Ge1 Se6 Sn2 (P-31m)
functional: SevenNet-0+D3(BJ) (machine-learned potential)
unit-cell volume (Z = 1): 227.9 Å³
volume per atom: 25.32 Å³

Al2 Co3 Mn3 (P-4m2)
functional: GGA-PBEsol
unit cell volume: 91.78 Å³
number of formula units Z: 1

C5 Ca4 Ni2 Rh1 (C2/m)
functional: r²SCAN
unit cell volume: 384.0 Å³
number of formula units Z: 2
volume per atom: 16.00 Å³

Cs1 Cu1 Hf1 S1 Te2 (Cmcm)
functional: r²SCAN+rVV10
unit cell volume (24 atoms): 678.7 Å³

Co3ZnSn2 (P6/mmm)
functional: r²SCAN
cell volume (6 atoms): 99.24 Å³

Fe1 Mg1 Ni1 Se4 Sn1 (Pmmm)
functional: r²SCAN+rVV10
volume of the unit cell (Z = 2): 349.8 Å³
volume per atom: 21.86 Å³

Cl2 Lu1 S2 Sc1 (Pmm2)
functional: rVV10
cell volume (6 atoms): 146.4 Å³

Bi1 C2 Sn1 Y4 (P-6m2)
functional: MACE-MPA-0 (machine-learned potential)
unit cell volume: 182.4 Å³
number of atoms in the cell: 8

Ga3P2As (Immm)
functional: GFN1-xTB (tight binding)
unit-cell volume: 225.8 Å³
number of atoms in the cell: 12

Cd1 Mn1 O7 V2 (C2)
functional: PET-OMat-S (machine-learned potential)
unit cell volume (Z = 2): 311.5 Å³

ZnCdAl2I8 (P1)
functional: SevenNet-l3i5+D3(BJ) (machine-learned potential)
conventional cell volume: 443.7 Å³
number of formula units Z: 1
volume per atom: 36.97 Å³

Pb4STeSe2 (P4/mmm)
functional: MACE-MPA-0 (machine-learned potential)
cell volume V: 247.7 Å³
number of formula units Z: 1